DFT results

Calculations on the (001) face of BaAu2InSn (P4/nmm) (top layer half a layer of Ba, then Au) with r²SCAN yield a vacuum work function of 1.78 eV.

Calculations on Na2CoV2O4F6·2H2O (P2_1/c) with r2SCAN+U yield a hull distance of 0.0 meV atom⁻¹ and a density ρ of 3.17 g/cm3.